Simulation summary

At the DFT-r2SCAN level, RbLi₆IrO₆ in R3̄m, no. 166 shows a spin-orbit-corrected cohesive energy E_coh of 4.16 eV atom⁻¹. According to r2SCAN+rVV10, tetragonal Mo₅Si₃ (100) on an orthorhombic VB (010) substrate has a work of separation W_sep of 4.85 J/m², a closest atomic contact across the interface of 2.33 Å and a work function difference (film minus the substrate) of 0.239 eV. At the rSCAN level, the (110) surface of Al₄CO₄ in Cmc2₁, no. 36 (9.6-Å-thick slab) shows a calculated minimum direct energy gap of 0.319 eV. At the DFT-r2SCAN level, ZrTaSn in I4/mmm, no. 139 shows a 4d-projected local density of states at the Fermi level per eV per zirconium atom of 0.62, a 5d-projected local density of states at the Fermi level per eV per tantalum atom of 0.55, a 5s-projected local density of states at the Fermi level per eV per tin atom of 0.003 and a 5p-projected local density of states at the Fermi level per eV per tin atom of 0.11. At the DFT-r2SCAN level, La2Au6Sn in P-3m1 shows an average Bader volume per La atom of 21.4 Å3, an average Bader volume per Au atom of 23.5 Å3 and an average Bader volume per Sn atom of 20.1 Å3. At the r2SCAN+rVV10 level, SnClF in Pnma, no. 62 shows a convex hull distance ΔE_hull of 0.0 meV per atom, an E_coh per atom of 3.74 eV atom⁻¹, a mass per unit volume of 4.35 g/cm3 and a formation enthalpy with spin-orbit coupling of -1.845 eV atom⁻¹. At the r2SCAN+rVV10 level, ZrNAt in Pmmn, no. 59 shows a convex hull distance ΔE_hull of 0.0 meV per atom, a mass per unit volume of 6.91 g/cm3 and a formation enthalpy with spin-orbit coupling of -1.469 eV atom⁻¹. According to r2SCAN+SOC, hole-type charge carriers in SbAs₃Se₆ in P2₁/m, no. 11 (remark: The undoped crystal's own electrons and holes change the coefficient by 10 μV/K or more up to 10¹⁸ per cm³ at 600 K and up to 10¹⁹ at 900 K, and the second set's often at heavier doping and lower temperature too. Those values, of which some even have their sign reversed, hang on the gap, and on giving electrons and holes the same relaxation time. r2SCAN usually makes a gap too narrow. HSE06 gives these bands a gap of 0.91 eV) has a max. power factor/τ (T = 300 K) of 9.2 ×10¹⁰ W/(m K² s), a max. power factor/τ (T = 600 K) of 16 ×10¹⁰ W/(m K² s) and a max. power factor/τ (T = 900 K) of 21 ×10¹⁰ W/(m K² s).